DFT results

r2SCAN gives the Ti-Ru-Ag-Al compound TiRu₂AgAl₂ (space group Cmmm) a volume of the unit cell of 172.1 Å³ and a number of formula units Z of 2. PBEsol gives HfGeSi₂O₈ (space group I4̄m2) a cell volume V (Z = 2) of 242.5 Å³. rSCAN gives the Ru-Cd compound RuCd₂ (space group P4/mmm) a unit cell volume (3 atoms) of 63.83 Å³. BEEF-vdW gives the W-Rh compound WRh₃ (space group P6₃/mmc) a cell volume (8 atoms) of 116.1 Å³ and a volume per atom of 14.51 Å³.